Simulation summary

chalcopyrite magnesium silicon arsenide was studied in DFT-PBEsol, where its volume of the conventional unit cell (16 atoms) equals 374.4 Å³.